Task: estimate the r²SCAN+rVV10 result for Cu2HgSnSe4 (Pmn21).
Answer: shear modulus G 20.9 GPa, E-modulus 56.4 GPa, lateral contraction ratio ν 0.35, volumetric mass density 6.51 g/cm3, hydrostatic bulk modulus 62.5 GPa and Ranganathan–Ostoja-Starzewski anisotropy index 0.37
Experimentally, Cu2HgSnSe4 (tetragonal, I-42m) has a density of 6.514 g/cm³ (calculated from lattice parameters, X-ray).

Task: estimate the r²SCAN+U result for Ba2YTi3O8 (P4/mmm).
Answer: shear modulus G 76.3 GPa, E-modulus 194 GPa, lateral contraction ratio ν 0.27, volumetric mass density 5.81 g/cm3, hydrostatic bulk modulus 129 GPa and Ranganathan–Ostoja-Starzewski anisotropy index 0.65

Task: estimate the r2SCAN meta-GGA result for ErAgSn (P-62m).
Answer: DOS(EF) (with SOC) 0.13 per eV per atom

Q: What does r2SCAN meta-GGA give for Ti2MnRh (P4/mmm)?
A: The elastic constant C11 is 394 GPa, the elastic constant C12 is 109 GPa, the elastic constant C13 is 114 GPa, the elastic constant C33 is 394 GPa, the elastic constant C44 is 79.1 GPa and the elastic constant C66 is 78.2 GPa.